Computed values

r2SCAN run on Ni2Ge (dinickel germanide) (space group P63/mmc, #194), (11-24) facet, spin-unpolarized finished: surface energy = 1.6 J/m2
r2SCAN+rVV10 run on GeSbTe3 (space group R-3, #148) finished: elastic constant (C11) = 64.6 GPa, elastic constant (C12) = 20.1 GPa, elastic constant (C13) = 13.2 GPa, elastic constant (C33) = 27.3 GPa, elastic constant (C44) = 12.1 GPa, elastic constant (C14) = -0.1 GPa
r2SCAN+rVV10 run on EuBrCl (space group Pnma, #62) finished: elastic constant (C44) = 23.6 GPa, elastic constant (C55) = 20.2 GPa, elastic constant (C66) = 27.4 GPa
HSE06 run on AgIr2O6 (space group P-31m, #162) finished: computed band gap = 0.0 eV
r2SCAN+U run on CuCm2O4 (space group I4/mmm) finished: states at the Fermi level per eV per atom of its element (Cu 3d) = 0.24, states at the Fermi level per eV per atom of its element (Cm 6d) = 0.008, states at the Fermi level per eV per atom of its element (Cm 5f) = 0.18, states at the Fermi level per eV per atom of its element (O 2p) = 0.078
r2SCAN run on Rh2Si (space group Pnma) finished: net magnetic moment = 0.0 μB/atom
r2SCAN with HSE06 band edges run on RhSbSe (space group P213, #198), bromine on the selenium site, Δμ at the growth limit of lowest defect ΔH_f (remark: further charges may be stable) finished: formation energy with Fermi level at valence band top (charge +1) = 0.40 eV, formation energy with Fermi level at valence band top (charge 0) = 1.54 eV
r2SCAN run on Sr2AgAu3Ga4 (space group P-4m2, #115) finished: permittivity at 633 nm (ε1) = -12, permittivity at 633 nm (ε2) = 18
r2SCAN with HSE06 band edges run on ε-Ag2V4O11 (space group C2/m), Ag vacancy, in equilibrium with the phases into which the crystal would decompose (remark: further charges may be stable) finished: formation energy with Fermi level at valence band top (charge 0) = 1.78 eV, formation energy with Fermi level at valence band top (charge -1) = 2.33 eV
r2SCAN+rVV10 run on Cs2Y2PuS6 (space group C2/m, #12) finished: mean Bader charge (Cs) = 0.82 e, mean Bader charge (Y) = 2.03 e, mean Bader charge (Pu) = 1.98 e, mean Bader charge (S) = -1.28 e
r2SCAN run on K3IrO4 (space group I4/mmm, #139) finished: net magnetic moment = 0.2 μB/atom
r2SCAN+rVV10 and r2SCAN run on BiAlTeCl4 (space group I-4, #82) finished: strongest Raman line = 62 cm-1, strongest Raman line percent of area = 15, strongest Raman line efficiency = 600 ×10⁻⁹ per cm per sr, total Raman efficiency = 4000 ×10⁻⁹ per cm per sr, mean electronic permittivity = 3.95